DFT results

Within DFT (r2SCAN), ordered Ba0.625Ca0.375 [P4/mmm] is found to have a resistivity × MFP, worst axis of 66.0 ×10⁻¹⁶ Ω m² and a current spin polarisation P of 19 %.
Within r2SCAN+rVV10, Ba5Bi2Sb [Pbam] is found to have a net spin moment μ_S from a spin-orbit calculation of 0.94 μB per formula unit.
SbSe3Si [R-3] was studied in r2SCAN+rVV10 (remark: without LO-TO splitting), where its maximum zone-center phonon frequency (no LO-TO splitting) equals 542 cm⁻¹.
Within DFT (r2SCAN), BaGe4O9 [P321] (at 300 K) is found to have a median phonon group velocity (heat-carrying modes, κ_max direction) of 1.6 km s⁻¹ and a median phonon lifetime (heat-carrying modes, κ_max direction) of 7.6 ps.
Within DFT-PBEsol, S2SeTeZn4 [I-4] (-1% biaxial strain in the (100) plane) is found to have a strain energy of 1.154 meV/atom and a direction-averaged in-plane stress σ_ip (positive for tension) of -0.851 GPa.
Within r2SCAN+rVV10, BiHRb2Zn [P21/m] is found to have a b-axis electron effective mass of 0.081 mₑ, an effective mass of conduction electrons along a direction inclined 5° to the reciprocal lattice vector a* of 0.79 mₑ and an electron effective mass at 5° from the c axis of 2.2 mₑ.
Within DFT (r2SCAN), suolunite (Ca2Si2O5(OH)2·H2O) is found to have an effective mass of electrons along the crystallographic a axis of 0.47 mₑ, a b-axis electron effective mass of 0.48 mₑ and an electron effective mass along c of 0.48 mₑ.
Electrons trapped by the film itself in O-Hf-Si-N glass (18.2 at.% Hf, 18.2 at.% Si and 18.2 at.% N, balance O) was studied in hybrid DFT (HSE06) (remark: this method failed its lab check in oxides; a learned potential made the glass), where its SD of the (0/-1) level above E_V over sites equals 0.25 eV, its SD of the (-1/-2) level above E_V over sites equals 0.33 eV and its SD of the (0/-2) level above E_V over sites equals 0.23 eV.
FeInRhZr [F-43m] was studied in DFT (r2SCAN), where its V/N equals 17 A^3/atom.
Bi2CCa2Sc2 [I4/mmm] was studied in DFT (r2SCAN), where its average Bader volume of Ca equals 15.0 Å³, its average Bader volume of Sc equals 11.5 Å³, its average Bader volume of C equals 19.6 Å³ and its average Bader volume of Bi equals 49.0 Å³.
Li3NpO4 [I4/mmm] was studied in r2SCAN+U, where its V/N equals 10 A^3/atom.
Within DFT (r2SCAN), Hf4MoZn3 [P4/mmm] is found to have a Hf 5d PDOS at E_F (states/eV/Hf atom) of 0.61, a Mo 4d PDOS at E_F (states/eV/Mo atom) of 0.69 and a Zn 3d PDOS at E_F (states/eV/Zn atom) of 0.012.